[r²SCAN] Mn1 Pd1 Pt2 (I4/mmm, tetragonal): E_hull = 33 meV per atom, E_coh per atom = 5.11 eV atom⁻¹, DOS at the Fermi level = 1.10 per eV per atom, band-structure Sommerfeld coefficient γ_band = 10.36 mJ/(mol K²), theoretical density = 15.31 g/cm^3, ΔHf (incl. SOC) = -0.422 eV atom⁻¹
[r²SCAN, harmonic, at constant volume] Cr3 F10 H1 Li13 Mn2 Si10 (P4/mmm, tetragonal): CV(298 K) from r2SCAN harmonic phonons = 784 J/(mol K)
[r²SCAN+rVV10] C1 S1 Ta2 Te1 (P3m1, trigonal): E_hull = 0.0 meV per atom, E_coh per atom = 6.82 eV atom⁻¹, DOS at the Fermi level = 0.20 per eV per atom, band-structure Sommerfeld coefficient γ_band = 2.40 mJ/(mol K²), theoretical density = 10.05 g/cm^3, ΔHf (incl. SOC) = -0.822 eV atom⁻¹
[r²SCAN+rVV10] amorphous Hf19.1Ge7.1Ta6.1O67.7 (remark: a learned potential made the glass): S_vib at T = 300 K = 2.41 k_B per atom, energy of zero-point motion = 71.0 meV per atom